DFT results

When MoNiP₂ (space group P6₃/mmc) is calculated with GGA-PBE, the unit cell volume (Z = 2) is 108.6 Å³.
When Ba₄CuAuO₄Cl₂ (space group C2/m) is calculated with LDA+U, the unit cell volume (24 atoms) is 568.8 Å³.